Formula	Symmetry	System	Theory	Remark	Result
4H-SiC	-	carbon-nitrogen pair (C_Si–N_i)	HSE	C_Si–N_i(+1) can rearrange into a lower defect; the host may rearrange around C_Si–N_i(+1); C_Si–N_i can rearrange into a lower defect; another spin is within 0.1 eV	total magnetic moment in charge state +1 0 μB
L21 Ru2MnGa	-	single Ga ↔ Mn site swap, charge: 0	r²SCAN	-	formation energy of a close antisite pair 1.01 eV
K2ZrSi3O9	P63/m, No. 176	-	r²SCAN + spin-orbit coupling	-	valence-band spin splitting 0.00 meV; coefficient α of the SOC-induced valence-band spin splitting 0.00 eV Å; conduction band spin-splitting energy 0.00 meV; CB spin-splitting coefficient α 0.00 eV Å
Ti6Pt7Al16	Fm-3m, No. 225	(100) facet, terminated by 4 Al over Ti4Pt3	r²SCAN	-	workfunction 4.23 eV
RbK2PuO5	Immm, No. 71	-	r²SCAN+U	-	Pu-projected spin moment magnitude from a calculation with spin-orbit coupling 1.07 μB
Cu2GeO4	I41/a, No. 88	-	r²SCAN+U	-	net magnetic moment μ 0.00 μB per atom
bismutocolumbite (BiNbO4)	-	neutral bismuth monovacancy, Bi-rich growth conditions	r²SCAN	-	defect formation energy without geometry optimisation 9.40 eV; total magnetic moment change ΔM 1 μB
ScNi8Au3	R3m, No. 160	neutral scandium on the gold site (next to 3 Au, 12 Ni and 1 Sc), 36-atom cell, μi = μi(pure element)	PET-OMat-S (machine-learned potential)	-	formation enthalpy -2.37 eV
MnCoSb	Fm-3m, No. 225	-	r²SCAN + spin-orbit coupling	-	Co orbital moment for magnetization along the a axis 0.028 μB
LiFeGe2O6	C2/c	-	r²SCAN+U and HSE06	has imaginary modes	optical dielectric constant 3.55; refractive index 1.88; optical anisotropy Δn 0.070; reflectivity below the band gap 0.094; αe 12.5 Å³ per formula unit; highest polar longitudinal optical phonon frequency 953 cm-1
Ag4HgGe2S7	Cc, No. 9	conduction electrons	HSE06 + spin-orbit coupling	-	Seebeck coefficient (1e+18 cm⁻³ doping, 900 K) -433 μV/K; Seebeck coefficient (1e+19 cm⁻³ doping, 900 K) -242 μV/K; Seebeck coefficient (1e+20 cm⁻³ doping, 900 K) -89 μV/K
Ti2Pt2NiCuAl2	P-4m2	-1% uniaxial strain along [001]	GGA-PBEsol	-	a-axis lattice constant 4.311 Å; lattice constant c 5.994 Å; volumetric mass density 9.869 g/cc; ⟨dNN⟩ 2.616 Å; shortest center-to-vertex distance in the Ni coordination polyhedron 2.607 Å; longest Ni bond length in the first coordination shell 2.624 Å
MgMnIn4Se5S3	P1, No. 1	-	PBEsol+DMFT	-	largest persistent d-electron local moment in the paramagnet 4.465 μB; maximum short-time (τ = 0) d-shell moment 4.511 μB
LiCdPO4	Pna21, No. 33	-	r²SCAN	signs depend on the cell's orientation	piezoelectric strain coefficient d15 -0.6 pC/N; piezoelectric strain coefficient d24 -6.0 pC/N; piezoelectric strain coefficient d31 3.3 pC/N; piezoelectric strain coefficient d32 -9.6 pC/N; piezoelectric strain coefficient d33 -0.7 pC/N
SmCoSi	P4/nmm, No. 129	-	r²SCAN	-	net moment of the non-4f electrons 0.00 μB per formula unit
ScRhAu4	C2/m, No. 12	-	LDA	-	ΔHf -0.42 eV atom⁻¹
Zr3CuZn2	P4/mmm, No. 123	-	r²SCAN	-	B0 116 GPa
rutile (TiO2)	-	cerium dopant on a titanium site, at the chemical potential limit most favorable to the defect	r²SCAN with HSE06 band edges	further charges may be stable	ΔEf(q = 0) with the Fermi energy at the VBM 1.83 eV
P-3m1 SnSe2(0001) on Fm-3m ScN(100)	-	-	r²SCAN+rVV10 with HSE06 band edges	-	VBO (SnSe2 relative to ScN) -0.97 eV; CBO (SnSe2 relative to ScN) -0.63 eV
CrH2P3O10·2H2O	P2/c, No. 13	-	r²SCAN+U+rVV10	-	avg. Bader charge (Cr) 2.00 e; avg. Bader charge (H) 0.65 e; avg. Bader charge (P) 3.89 e; avg. Bader charge (O) -1.47 e
La2MgAl2	Cmmm	-	r²SCAN	-	resistivity × MFP, worst axis 21.7 ×10⁻¹⁶ Ω m²; transport spin polarization Pt -8 %
Al2GeSe	I-42d, No. 122	-	r²SCAN	-	highest polar longitudinal optical phonon frequency 414 cm-1
SrSi6N8	Imm2, No. 44	holes in the valence band	HSE06 + spin-orbit coupling	-	Seebeck coefficient (1e+18 cm⁻³ doping, 300 K) 674 μV/K; Seebeck coefficient (1e+19 cm⁻³ doping, 300 K) 476 μV/K; Seebeck coefficient (1e+20 cm⁻³ doping, 300 K) 285 μV/K; Seebeck coefficient (1e+21 cm⁻³ doping, 300 K) 124 μV/K
Ag5TeO6	C2/m, No. 12	-	r²SCAN	elastically unstable	volumetric mass density 7.79 g/cc